1. AlTaO4 (space group Pbcn), self-trapped electron: r²SCAN stabilisation energy of the self-trapped state 0.25 eV, level position below the CBM 0.91 eV, distortion energy E_dist 0.66 eV